Calculated properties

crystal	symmetry	theory	remark	total magnetic moment per atom [μB per atom]
TmMoO4Cl	No. 12	r2SCAN	4f moments left out	0.00
Tl3TaTe4	No. 217	PBE0	-	0.00
LiCaGaN2	No. 14	r2SCAN	-	0.00
AgNbO3	Pm-3m	HSE06	-	0.00
Ru2TiSi	Fm-3m	r2SCAN	-	0.00
RbNiI3	No. 194	r2SCAN+rVV10	-	0.00
PaGeTe	No. 139	r2SCAN	the magnetic order is undecided	0.00
CsRbTc2Cl6	No. 225	r2SCAN	-	0.00
NaMgBO3	C2/c	HSE06	-	0.00
Sc6Ni7Al16	Fm-3m	r2SCAN	the magnetic order is undecided	0.00
Pb(IO3)2	No. 60	r2SCAN+rVV10	-	0.00
Pb2SnF6	No. 27	r2SCAN+rVV10	-	0.00